Simulation summary

We ran r2SCAN on intermetallic RhPtSn4 [P4/mmm, #123] (remark: metallic, and in good metals electrons carry most of the heat) and found that its bulk modulus divided by modulus of rigidity is 3.00, its P-wave velocity VP is 4.03 km/s, its shear sound velocity is 1.94 km/s, its average sound velocity is 2.18 km/s, its Debye temp. is 232 K and its minimal lattice thermal conductivity (k_min) is 0.56 W/(m K).

We ran r²SCAN+rVV10 on copper indium telluride (CuIn5Te8) [C2, #5] and found that its bulk modulus divided by modulus of rigidity is 1.87, its P-wave velocity VP is 3.00 km/s, its shear sound velocity is 1.68 km/s, its average sound velocity is 1.87 km/s, its Debye temp. is 172 K and its minimal lattice thermal conductivity (k_min) is 0.34 W/(m K).

We ran r²SCAN with HSE06 band edges on Si incorporated on the As sublattice in Cd2Na3AsO6 [C2/m, #12] (at the defect's most favorable μ limit) (remark: further charges may be stable) and found that its defect formation energy of the 0 charge state for EF at the valence band edge is 1.33 eV and its defect formation energy of the -1 charge state for EF at the valence band edge is 2.75 eV.

When ZrRb2SiO5 [Pnma, #62] is calculated with HSE06, the calculated smallest direct band-gap energy Eg,dir is 5.31 eV and the calculated band gap including spin-orbit coupling is 5.31 eV.

When Cd incorporated on the In sublattice in indium gallium sulfide (InGaS3) [P6_1, #169] (on 1 of 6 sublattice sites) is calculated with PBEsol+D3(BJ), the total magnetization of the cell is 1 μB and the maximum site-projected spin moment is 0.261 μB.

When BaSiF [R-3m] is calculated with r2SCAN, the average Bader volume per Ba atom is 25.9 Å^3, the average Bader volume per Si atom is 27.0 Å^3 and the average Bader volume per F atom is 15.9 Å^3.

When Ga4N3As [P3m1, #156] (-3% strain applied along the [1-100] axis) is calculated with PET-MAD-S 1.6 (machine-learned potential), the E_strained − E_unstrained is 6.156 meV per atom and the uniaxial tensile stress (negative in compression) is -4.894 GPa.

When the (001) face of yttrium protactinium arsenide (YPaAs3) [P4/nmm, #129] (slab: large) is calculated with RPBE, the adsorption energy of atomic hydrogen at the GGA-RPBE level is 0.39 eV, the CO adsorption energy (RPBE) is -0.42 eV and the E_ads(H) − E_ads(CO) (RPBE) is 0.81 eV.

We ran r2SCAN on intermetallic Fe7Co [Fm-3m, #225] (remark: doubtful) and found that its mean atomic volume is 11.9 A^3/atom.

When electron transport in ZnBa2B6O12 [P-1, #2] is calculated with HSE06 + SOC, the Seebeck coefficient at 600 K and a carrier concentration of 1e+18 cm⁻³ is -522 uV/K, the Seebeck coefficient at 600 K and a carrier concentration of 1e+19 cm⁻³ is -325 uV/K, the Seebeck coefficient at 600 K and a carrier concentration of 1e+20 cm⁻³ is -144 uV/K and the Seebeck coefficient at 600 K and a carrier concentration of 1e+21 cm⁻³ is -28 uV/K.

We ran r2SCAN on intermetallic Tb3Pt2Ga9 [Immm, #71] and found that its reflectance at 450 nm is 56 %, its reflectance at 550 nm is 55 %, its reflectance at 633 nm is 57 % and its reflectance at 650 nm is 57 %.

We ran r2SCAN on LiBeGe14Bi [F-43m, #216] and found that its formation energy is 0.04 eV atom⁻¹.